| formula | space group | functional | result |
|---|---|---|---|
| InAlP2 | P-4m2 | PBEsol | unit cell volume 91.00 Å³; number of atoms in the cell 4 |
| CeLaRu4 | F-43m, #216 | PBEsol | unit cell volume (Z = 4) 426.0 Å³; volume per atom 17.75 Å³ |
| Hf2VSi2Ge | Cmmm | HSE06 | unit cell volume (Z = 2) 195.7 Å³ |
| H3Cu2O3Br | R-3m, #166 | r2SCAN | unit cell volume (hexagonal axes) 595.6 Å³; number of atoms in the cell 54 |
| TaMo7Ge4Si12 | I4/mmm, #139 | r2SCAN | unit cell volume 667.7 Å³; number of formula units Z 2; volume per atom 13.91 Å³ |
| Bi2RuFeO6 | R3 | PBEsol | unit cell volume (hexagonal axes, Z = 3) 363.3 Å³ |
| Hf2RuNb2N5 | R3m | PBEsol | unit cell volume (hexagonal axes) 318.7 Å³; number of formula units Z 3 |
| AgCuTlInS4 | I-4 | PBEsol | unit cell volume 363.9 Å³; number of atoms in the cell 16 |
| ScNbS4 | P2/c, #13 | r2SCAN | unit cell volume 244.8 Å³; number of atoms in the cell 12 |
| SrCo4Al8 | I4/mmm, #139 | r2SCAN | unit cell volume (26 atoms) 381.9 Å³ |
| Tl2LaClF4 | P4/mmm | r2SCANh | unit cell volume 166.9 Å³; number of atoms in the cell 8; volume per atom 20.86 Å³ |
| Ba2Au5Sb2As | P-4m2, #115 | MACE-MPA-0 (machine-learned potential) | unit cell volume (Z = 1) 272.1 Å³ |
| CaCu2O2 | I4_1/amd, #141 | PBE | unit cell volume (Z = 4) 272.9 Å³; volume per atom 13.65 Å³ |
| t-elemental selenium | - | r2SCAN+D3(BJ) | unit cell volume 79.84 Å³; number of atoms in the cell 3 |
| Pb2MgSe3 | Immm, #71 | HSE06 | unit cell volume 317.9 Å³; number of atoms in the cell 12 |
| CaBiSe2Br | C2/m, #12 | PBEsol | unit cell volume (20 atoms) 588.8 Å³ |
| Ca2Co2BSi | C2/m, #12 | PBEsol | unit cell volume 208.4 Å³; number of formula units Z 2; volume per atom 17.36 Å³ |
| CoIrPt4 | C2/m, #12 | MACE-MPA-0 (machine-learned potential) | unit cell volume (Z = 2) 177.4 Å³ |
| Li4ScNbN4 | P2/m | PBEsol | unit cell volume 93.81 Å³; number of formula units Z 1 |
| Li2TlICl2 | I-42m, #121 | PET-MAD-S 1.6 (machine-learned potential) | unit cell volume (24 atoms) 643.8 Å³ |
| Ag2La3In | P4/mmm, #123 | r2SCAN+rVV10 | unit cell volume (6 atoms) 169.7 Å³; volume per atom 28.29 Å³ |
| Al2NCl | P3m1 | rVV10 | unit cell volume (16 atoms) 299.2 Å³ |
| LiI | P63mc | HSE06 | unit cell volume 132.0 Å³; number of formula units Z 2; volume per atom 32.99 Å³ |
| Nb3Ni2 | P6_3/mmc, #194 | PBEsol | unit cell volume (10 atoms) 161.3 Å³ |